Within DFT-r2SCAN, amorphous Si₀.₆Al₀.₄O₁.₁N₀.₄₇ on top of gallium nitride (remark: a learned potential made the glass) is found to have a gate dielectric density of 2.559 g/cm^3 and an ε_∞ of the gate dielectric of 2.725.
Within DFT-r2SCAN, B₆TeO₁₂ in R3̄ (temperature: 300) is found to have a r2SCAN BTE lattice thermal conductivity along c at room temperature of 4.90 W/m·K.
the Sc-Zn-Ga compound Sc₂Zn₁₆Ga in R3m was studied in DFT-r2SCAN, where its optical reflectivity R at 450 nm equals 65 %, its optical reflectivity R at 550 nm equals 61 %, its optical reflectivity R at 633 nm equals 59 % and its optical reflectivity R at 650 nm equals 59 %.
Within DFT-r2SCAN, Al substituting for Si at the Pt₂Si(001)/Si(001) interface (incorporated dose: 0.84x10^14 at/cm2) (remark: the contact is strongly strained; an idealized interface; this method failed its lab check) is found to have a segregation energy from bulk Si of -1.24 eV and an impurity segregation energy (interface minus bulk Pt₂Si) of 0.05 eV.
Within DFT-r2SCAN, hafnon (hafnium(IV) silicate) is found to have a Hf 5d electron count per atom (filled states) of 1.6, an occupied Hf 5d band centre relative to the VBM of -3.49 eV, a Si 3p electron count per atom (filled states) of 0.8, an occupied Si 3p band centre relative to the VBM of -4.18 eV, an O 2p electron count per atom (filled states) of 5.0 and an occupied O 2p band centre relative to the VBM of -2.61 eV.
Within DFT-r2SCAN, MnGeO₄ in P2/c is found to have a ρ of 5.81 g/cm^3, a formation energy with respect to competing phases of 35 meV atom⁻¹ and a cohesive energy of 4.96 eV/atom.
SrMg4Au in Pmma was studied in DFT-r2SCAN, where its G-modulus equals 22.2 GPa, its elastic modulus (E) equals 55.9 GPa, its Poisson ratio equals 0.26, its ρ equals 4.14 g/cm^3, its modulus of hydrostatic compression equals 38.5 GPa and its universal elastic anisotropy index equals 0.98.
the Zn-In-Ga compound ZnInGa in P4/nmm was studied in DFT-PBEsol, where its ρ equals 7.206 g/cm^3 and its average nearest-neighbor distance ⟨d_NN⟩ equals 2.739 Å.
AgSm₃SiS₇ in P6₃ was studied in DFT-HSE06, where its mean atomic volume equals 21.4 Å^3/atom.
Within DFT-r2SCAN, NdCuOTe in P4/nmm is found to have a Fröhlich polaron constant α of conduction electrons of 1.52, a conduction-band polaron binding energy of 52 meV, an electron polaron effective mass of 1.3 m_0, a hole Fröhlich coupling constant of 1.34, an E_b (hole polaron) of 46 meV and a hole-polaron mass m_pol of 0.80 m_0.
Within DFT-r2SCAN, the (10-10) surface of U3TiGe5 in P63/mcm is found to have a r2SCAN molecular adsorption energy of CH₄ of -0.36 eV.
Within r²SCAN+U, the barium neptunium hafnium oxide BaNpHfO₆ in P3̄1c is found to have a net magnetic moment μ of 0.11 Bohr magnetons per atom.
Within r²SCAN+rVV10, C₉H₁₁N₃O₄ in P2₁ is found to have a mean atomic volume of 8.7 Å^3/atom.
The (210) surface of ZrP2 in Pnma (ending in Zr over 2 P) was studied in DFT-r2SCAN, where its surface energy equals 1.14 J m⁻².
the rubidium lanthanum molybdenum oxide RbLaMo₂O₈ in P4/nnc was studied in DFT-HSE06, where its clamped-ion dielectric permittivity ε(∞) equals 3.32, its refractive index equals 1.82, its double refraction equals 0.010, its normal-incidence reflectivity from ε_∞ equals 0.085 and its electronic polarizability α_e equals 20.5 Å³ per formula unit.
Within DFT-r2SCAN, AgGaS₂ (silver gallium disulfide) in Pmn2₁ is found to have a principal component of the electric field gradient at the silver site of 3.15 ×10²¹ V/m², a η of the EFG at Ag of 0.18, a principal component of the electric field gradient at the gallium site of -8.39 ×10²¹ V/m², a η of the EFG at Ga of 0.03, a Ga quadrupolar coupling magnitude of 34.7 MHz and a Ga NQR frequency ν_NQR (highest line) of 17.4 MHz.
the lanthanum indium germanide La₄In₅Ge₂ in P2/m was studied in DFT-r2SCAN, where its ΔE_f equals -0.69 eV/atom.
SrCoSb in P63/mmc was studied in DFT-r2SCAN (remark: doubtful: the run may have ended in a false, metastable or unconverged electronic or spin state; without LO-TO splitting), where its highest phonon wavenumber at q = 0 (without LO–TO splitting) equals 242 1/cm.
The (001) face of Cr-Al compound CrAl₂ in Pnma (terminated by a half-occupied layer of Cr, with Al beneath) was studied in DFT-r2SCAN, where its average surface energy equals 1.69 J m⁻² and its mean direction-averaged surface stress (tensile positive) equals 0.8 N/m.
CsMgVO4 in P21/m was studied in DFT-r2SCAN, where its energy separation between the two highest valence bands equals 0.03 eV.
Within r²SCAN+rVV10, the cesium plutonium zirconium sulfide Cs₃Pu₂ZrS₆ in C2/m is found to have a magnitude of the Pu spin magnetic moment with spin-orbit coupling of 4.67 μB and a magnitude of the Zr spin magnetic moment with spin-orbit coupling of 0.23 μB.
Within DFT-r2SCAN, the (111) face of bismuth cobalt oxide Bi₃Co₃O₁₁ in Pn3̄ is found to have a surface energy of 1.03 J m⁻².
Within DFT-r2SCAN, the Hf-Ni-Cu-Al compound HfNiCuAl in P6₃mc is found to have a Drude plasma frequency of 3.30 eV, an RMS Fermi velocity of 3.05 ×10⁵ m/s, an electrical resistivity times electron MFP of 15.8 ×10⁻¹⁶ Ω m², a minimum plasma energy ħω_p of 2.34 eV, a largest principal value of ω_p of 3.69 eV and a resistivity–mean free path product along the best axis of 13.6 ×10⁻¹⁶ Ω m².
the magnesium mercury zinc sulfide MgHgZnS₃ in Imm2 was studied in SevenNet-l3i5+D3(BJ) (machine-learned potential), where its lowest zone-centre optic mode frequency (negative when imaginary) equals 34.78 1/cm.